{"formula": "Bi2Sr2O7", "sg": "Imma, orthorhombic", "case": "evaluated at temperature T = 300 K", "xc": "r2SCAN meta-GGA", "median free path of the heat carriers [nm]": 30, "v_median of heat-carrying phonons [km s⁻¹]": 2.6, "median phonon lifetime (heat-carrying modes) [ps]": 11}
{"formula": "PbB2Cl8", "sg": "C2/c, monoclinic", "xc": "r²SCAN+rVV10", "6s-projected electron count per Pb site in the occupied bands": 2.0, "occupied Pb 6s band center relative to the valence band maximum [eV]": -6.01, "6p-projected electron count per Pb site in the occupied bands": 1.2, "2p-projected electron count per B site in the occupied bands": 2.1, "3p-projected electron count per Cl site in the occupied bands": 5.2, "occupied Cl 3p band center relative to the valence band maximum [eV]": -1.95}
{"formula": "BaLa2O4", "sg": "Pnma", "case": "O 1s core level, reference: IrO2, in space group 136", "xc": "r2SCAN meta-GGA", "core-level-to-VBM binding energy difference [eV]": 527.22, "chemical shift of the core level [eV]": -2.78, "core-level shift in the initial-state approximation [eV]": -3.99, "core-level shift due to final-state effects [eV]": 1.21}
{"formula": "TiS2 (titanium disulfide)", "sg": "R-3m, rhombohedral", "case": "substitutional silicon on the titanium site, at the defect's most favorable μ limit", "xc": "r²SCAN+rVV10 with HSE06 band edges", "formation energy for E_F in the middle of the band gap [eV]": 0.89}
{"formula": "AsS2", "sg": "C2, monoclinic", "case": "evaluated at temperature T = 300 K", "xc": "r²SCAN+rVV10", "3rd-order/2nd-order force ratio in percent for thermal displacements with classical statistics": 16, "percentage contribution of four-phonon processes to the scattering of heat-carrying phonons": 18, "coherence contribution to lattice thermal conductivity in percent": 11}
{"formula": "NbTaMgO6", "sg": "P2_12_12, orthorhombic", "xc": "r2SCAN meta-GGA", "highest electromechanical coupling k² in the thickness-shear mode [%]": 0.0, "maximum effective transverse piezoelectric coefficient e_31,f [C m⁻²]": 0.04, "largest energy harvesting figure of merit e_31,f²/ε [GPa]": 0.01}
{"formula": "SnY8As3Te4", "sg": "R-3m, rhombohedral", "xc": "r²SCAN+rVV10", "Te 5p partial density of states at the Fermi level per eV per Te atom": 0.079}
{"formula": "In2NiLa", "sg": "Cmcm, orthorhombic", "xc": "r2SCAN meta-GGA", "free-carrier plasma energy without interband screening [eV]": 3.36, "smallest eigenvalue of the unscreened plasma frequency tensor [eV]": 3.14, "lowest-energy plasmon [eV]": 12.20, "plasmonic quality factor −ε_1/ε_2 at 633 nm": 0.03, "fraction of incident sunlight absorbed by an opaque specimen [%]": 43, "VLT (10 nm film) [%]": 24}
{"formula": "BiMgK", "sg": "P4/nmm, tetragonal", "xc": "r²SCAN with spin–orbit coupling", "remark": "The undoped crystal's own electrons and holes change the coefficient by 10 μV/K or more up to 10¹⁸ per cm³ at 600 K and up to 10¹⁹ at 900 K, and the second set's often at heavier doping and lower temperature too. Those values, of which some even have their sign reversed, hang on the gap, and on giving electrons and holes the same relaxation time. r2SCAN usually makes a gap too narrow. HSE06 gives these bands a gap of 0.46 eV", "undoped electrical conductivity over relaxation time at 600 K [×10¹⁸ per Ω m s]": 0.032, "undoped electrical conductivity over relaxation time at 900 K [×10¹⁸ per Ω m s]": 0.25}
{"formula": "VRbN2", "sg": "Cmce, orthorhombic", "xc": "r²SCAN+rVV10", "net magnetization [μB per atom]": 0.00}
{"formula": "C8H14", "sg": "P2_1/c, monoclinic", "xc": "HSE06 hybrid DFT", "calculated VBM–CBM gap [eV]": 5.84}
{"formula": "Sc2Sn3N4", "sg": "P-3m1", "xc": "r²SCAN+rVV10", "theoretical density [g/cm³]": 5.30, "formation energy ΔE_cp relative to the most competing phases [meV atom⁻¹]": 263, "cohesive energy [eV per atom]": 4.97}